{"compound": "La₃GaSe₆", "space_group": "No. 36", "method": "r²SCAN+rVV10", "elastic constant (C11) [GPa]": 93.7, "elastic constant (C12) [GPa]": 35.3, "elastic constant (C13) [GPa]": 38.8, "elastic constant (C22) [GPa]": 81.2, "elastic constant (C23) [GPa]": 31.1, "elastic constant (C33) [GPa]": 94.4}
{"compound": "LaAl₂Ge₂", "space_group": "No. 164", "system": "(101̄1) slab, Al termination above Ge", "method": "r2SCAN", "work function [eV]": 3.33}
{"compound": "VₓLu₁₋ₓB₂ (x = 0.75)", "space_group": "No. 191", "system": "random-alloy phase", "method": "r2SCAN", "formation energy [eV/atom]": -0.72}
{"compound": "CuScHfSe₄", "space_group": "No. 74", "system": "F-on-Se substitution, 8i site, fractional coordinates 0.24, 0.25, 0.01, growth regime where this defect forms most readily", "method": "r²SCAN with HSE06 band edges", "remark": "further charges may be stable", "formation energy with Fermi level at valence band top (charge +1) [eV]": 0.81, "formation energy with Fermi level at valence band top (charge 0) [eV]": 1.39}
{"compound": "KCa2NpO6", "space_group": "R3", "method": "r2SCAN", "hole mass (in the ab plane) [m_e]": 4.8, "hole mass (along c) [m_e]": 4.9}
{"compound": "RhAu₃Sn₆", "space_group": "No. 14", "method": "r2SCAN", "electrons per atom (filled shells, Sn 5p)": 2.5, "band centre from the Fermi level (filled shells, Sn 5p) [eV]": -3.37}
{"compound": "Ba₄SrSn₅O₁₅", "space_group": "No. 123", "system": "(001) slab, BaO termination above SnO₂, BaO, SnO₂, BaO, SnO₂ and BaO, from the bulk band edges", "method": "HSE06", "surface ionization energy [eV]": 4.62}
{"compound": "AgCuIn₂Te₄", "space_group": "No. 82", "method": "HSE06 + SOC", "undoped conductivity over relaxation time (a, 600 K) [×10¹⁸ per Ω m s]": 0.0021, "undoped conductivity over relaxation time (a, 900 K) [×10¹⁸ per Ω m s]": 0.041, "undoped conductivity over relaxation time (c, 600 K) [×10¹⁸ per Ω m s]": 0.0019, "undoped conductivity over relaxation time (c, 900 K) [×10¹⁸ per Ω m s]": 0.037}
{"compound": "Mg₂Ga₂Se₅", "space_group": "No. 164", "system": "for T = 300 K", "method": "r²SCAN+rVV10", "median speed (heat carriers along the best direction) [km/s]": 1.7, "median lifetime (heat carriers along the best direction) [ps]": 14}
{"compound": "LaRhGa", "space_group": "P-62m", "method": "r2SCAN", "bulk modulus [GPa]": 93}
{"compound": "ordered RuSi₀.₅Ge₀.₅", "space_group": "No. 156", "method": "PET-OMAD-S (machine-learned potential)", "shear modulus (Hill average) [GPa]": 97.78, "Young's modulus (Hill average) [GPa]": 257.6, "highest zone-centre vibration of the computed cell [cm⁻¹]": 340.4, "energy relative to the P-3m1 order [meV/atom]": 7.034, "Poisson's ratio (Hill average)": 0.317, "longitudinal speed of sound in a polycrystal [km/s]": 6.117}
{"compound": "monoclinic LaTaO4", "space_group": "P21/c", "system": "F on O's site, site 4e at 0.16 -0.01 0.14", "method": "r²SCAN with HSE06 band edges", "remark": "further charges may be stable", "transition level above valence band (+1/0) [eV]": 4.82, "transition level below conduction band (+1/0) [eV]": 0.21}